compound & space group & case & experiment & theory & result \\
\hline
PdSeO$_4$ & C2/c & - & - & HSE06 & calculated smallest direct gap 3.46 eV \\
bromellite (BeO) & - & at 3 gigapascals & BeO (P63mc) at ambient pressure: Poisson's ratio = 0.26 (ceramic), longitudinal speed of sound = 11.5 km/s (density 2.84 g/cm3, not fully dense), transverse speed of sound = 7.3 km/s; BeO (bromellite, P63mc) at ambient pressure: C44 = 147.7 GPa (single crystal); BeO (hexagonal, P63mc) at ambient pressure: Debye temperature = 1260 K & PET-OMAD-S (machine-learned potential) & stiffness matrix element C44 124.2 GPa; polycrystalline Poisson's ratio ν (Hill average) 0.230; aggregate compressional wave velocity V$_P$ 11.69 km/s; speed of sound (shear waves, polycrystal) 6.927 km/s; Debye characteristic temperature from elastic data 1207 K \\